DFT results

ZnSiO3 (zinc metasilicate) [Pnma], indium substituting for silicon, 12.5% In by HSE06 => calculated largest gap near EF 5.191 eV, calculated ε(lowest unoccupied) − ε(highest occupied) 0.000 eV
V4C2AsS [P-6m2] by r2SCAN => interband contribution to ε2 at 3 eV 9.3, interband contribution to ε2 at 5 eV 15
orthorhombic zinc germanium nitride by HSE06 => ΔHf -0.26 eV per atom
NbV2Mo2 [R-3m] by r2SCAN => Nb 4d partial density of states at the Fermi level per eV per Nb atom 0.50, V 3d partial density of states at the Fermi level per eV per V atom 0.95, Mo 4d partial density of states at the Fermi level per eV per Mo atom 0.33
Ta2Au [P42/mnm] by r2SCAN => K0 219 GPa
Zr2PdN [P63/mmc] by HSE06 (remark: doubtful: it includes the strain energy of another functional's geometry) => ΔHf -1.18 eV per atom
AgUCl6 [C2/m] by r2SCAN+rVV10 => volume per atom 26.9 Å3/atom
Hf4C2BiSe [P-6m2] by r2SCAN => Fermi-level DOS including spin-orbit effects 0.29 per eV per atom